Simulation summary

[PBE] nickel (I4/mmm): net magnetic moment μ = 0.63 Bohr magnetons per atom [observed: Ni (Fm-3m): saturation moment per atom = 0.6 μB (bulk value)]
[r2SCAN+rVV10] CrSiSe3 (R-3): largest site-resolved magnetic moment = 2.92 Bohr magnetons, μ_0M_s = 0.00 T, magnetic energy difference ΔE = E_other − E_FM (lowest-energy other order) = -4 meV per magnetic atom
[r2SCAN+rVV10] YAl2AsSe6 (P1): lowest zone-center optical phonon frequency = 48 cm⁻¹, highest Γ-point phonon frequency including LO–TO splitting = 418 cm⁻¹
[rev-vdW-DF2] boron nitride (Fmm2): energy difference ΔE with respect to the zincblende phase = 4.80 meV/atom
[PBEsol, from the Fermi surface] Pb₄NbSe₂ (P3m1): average unscreened plasma frequency = 5.17 eV
[HSE06] MoRa₃O₆ (C2/m): theoretical direct band gap = 3.62 eV
[r2SCAN+U] NiMn3O8 (R-3m): largest site-resolved magnetic moment = 2.69 Bohr magnetons, μ_0M_s = 0.00 T, magnetic energy difference ΔE = E_other − E_FM (lowest-energy other order) = -3 meV per magnetic atom
[B3LYP-D3(BJ) energies with OrbMol vibrations in transition-state theory and a hole-coating simulation] SiMe3(NH2), 200 °C: log₁₀ of the coated fraction of the slower-reacting surface = -8.69
[PBE] Ga₄Ni₇Hf₄ (P4̄3m): calculated density = 10.56 g/cm^3, ΔE vs. competing phases = 42 meV/atom, cohesive energy E_c = 5.16 eV atom⁻¹, DOS(E_F) = 0.64 per eV per atom
[r2SCAN+U+rVV10] Cr₂CsCl₃F₃ (P1̄): calculated density = 3.47 g/cm^3, DOS(E_F) = 0.05 per eV per atom
[r²SCAN] IrLiGe (Fdd2): calculated density = 11.64 g/cm^3, cohesive energy E_c = 4.59 eV atom⁻¹, DOS(E_F) = 0.08 per eV per atom
[r²SCAN] Sc₂NiN₂ (I4/mmm): theoretical band gap E_g = 0.00 eV
[PET-OMAD-S (machine-learned potential)] In₂Na₂SeS₃ (Cm): G_VRH = 27.66 GPa, Hill-averaged Young's modulus = 69.26 GPa, ω_max(Γ) of the simulation cell = 268.0 cm⁻¹, enthalpy of mixing ΔH_mix from the R3̄m end members NaInS₂ and NaInSe₂ = 6.300 meV/atom, VRH Poisson's ratio = 0.252, aggregate compressional wave velocity V_P = 4.381 km/s
[r2SCAN+D4] SbSF (P21): theoretical band gap E_g = 1.61 eV
[r2SCAN+rVV10] SbAsO₄ (P2₁/m): calculated density = 4.94 g/cm^3, ΔE vs. competing phases = 30 meV/atom, cohesive energy E_c = 4.29 eV atom⁻¹
[PBE] HgY₂F₇ (C2/m): ΔE_f = -3.48 eV atom⁻¹